Simulation summary

formula  space group  case  method  remark  result
TaH  Cccm  (110) surface, ending in half a plane of TaH2 over Ta  DFT-r2SCAN  -  outer atoms move out from slab middle (H) 0.17 Å; outer atoms move out from slab middle (Ta) -0.32 Å
K2PtO2  Immm  -  derived from AMSET without the carriers' screening of phonons (r²SCAN's bands fitted to HSE06's, with spin-orbit coupling), and from the phonons' Boltzmann equation (r²SCAN)  -  peak figure of merit with holes at 600 K for the lattice scaled from 300 K 0.0307
Nb2Ru5GaB2  P4/mbm  -  DFT-r2SCAN  -  states at the Fermi level 0.43 per eV per atom
MgNiN  P4/mmm  -  DFT-r2SCAN  -  calculated band gap 0.00 eV
Sc2ZrIr3  Cmmm  -  DFT-r2SCAN  -  field gradient Vzz (Sc) -0.92 ×10²¹ V/m²; field gradient's asymmetry (Sc) 0.28; quadrupole coupling size (Sc) 4.87 MHz; highest NQR line (Sc) 1.04 MHz; field gradient Vzz (Zr) -3.32 ×10²¹ V/m²; field gradient's asymmetry (Zr) 0.36
Na5U2Cl12  P-1  -  r²SCAN+U  -  plasma frequency 0.19 eV; rms Fermi velocity 0.19 ×10⁵ m/s; resistivity times mean free path 301 ×10⁻¹⁶ Ω m²; lowest plasma frequency 0.10 eV; highest plasma frequency 0.29 eV; resistivity times mean free path along best axis 140 ×10⁻¹⁶ Ω m²
double perovskite Sr2LuReO6  -  -  r²SCAN shifted to the HSE06 gap  -  refractive index at 589 nm (along c) 0.02; refractive index at 589 nm (along b) 1.15; refractive index at 589 nm (perpendicular to the bc plane) 2.63
AsO2  P-1  temperature: 600 K  r²SCAN+rVV10  -  cubic forces at classical thermal displacements percent of harmonic 18; four phonon percent of heat carrying phonons scattering 22; tunnelling percent of conductivity 13
C5H4MnN2O5  P21  -  r²SCAN+rVV10  -  energy above hull 126 meV/atom; cohesive energy 5.23 eV/atom; density 2.19 g/cm³
BaAg3Zn  P63/mmc  -  DFT-r2SCAN  -  permittivity at 633 nm (ε1) -9.2; permittivity at 633 nm (ε2) 16
anti-K2NiF4-type Ca4As2O  -  -  DFT-r2SCAN  -  nearest neighbours (Ca–O) 2.27 Å; nearest neighbours (Ca–As) 2.95 Å
Pb2SSe  -  sheet  DFT-PBEsol  doubtful  electron affinity 3.08 eV
Hf3Fe2Rh  P4/mmm  -  DFT-r2SCAN  -  permittivity at 633 nm (ε1) 4.6; permittivity at 633 nm (ε2) 19
TbRhSn  P-62m  -  DFT-r2SCAN  -  permittivity at 633 nm (ε1) 10; permittivity at 633 nm (ε2) 18
Tl4O5Te  I4/m  -  DFT-r2SCAN  -  volume 18.5 Å³/atom
P4mm BaTiO3(100) on P63/mmc BaAgP(10-10)  -  -  r²SCAN+rVV10  -  shortest distance across 2.16 Å
Ti2CoRhBi2  Pm  -  DFT-r2SCAN  -  electron density of states mass 2.5 m_e; effective density of conduction states at 300 K 9.9e+19 per cm³; distance to the next conduction band 0.10 eV; hole mass 1.2 m_e; hole density of states mass 1.7 m_e; effective density of valence states at 300 K 5.4e+19 per cm³
SrCoPaO5  C2/c  -  r²SCAN+U  -  formation energy -2.91 eV/atom
Na3As  P63/mmc  N on As's site  r²SCAN with HSE06 band edges  further charges may be stable  transition level above valence band (+1/0) 0.27 eV; transition level below conduction band (+1/0) 0.47 eV
RuPtGa2  P4/mmm  -  DFT-r2SCAN  -  unscreened plasma energy of free electrons 4.95 eV; least unscreened plasma energy over polarisations 4.84 eV; lowest plasmon 20.10 eV; sunlight absorbed by an opaque piece 47 %; daylight through a 10 nm film 23 %; width of hyperbolic range 0.00 eV
Ag2SnSe2S  Cmc21  -  HSE06 with spin–orbit coupling  -  undoped conductivity over relaxation time (600 K) 0.0025 ×10¹⁸ per Ω m s; undoped conductivity over relaxation time (900 K) 0.059 ×10¹⁸ per Ω m s
BaW2O6  P-31m  -  PET-OMAD-S (machine-learned potential)  -  bulk modulus 81 GPa
Na3TeO3F3  R3  at 12 GPa  RS-DDH  -  calculated band gap 7.38 eV
an amorphous solid of 6.2% H, 49.5% N, 44.3% Si by atoms, at 2.8 g/cm³  -  -  r²SCAN+rVV10  a learned potential made the glass  electronic dielectric constant 5.03; static dielectric constant 9.74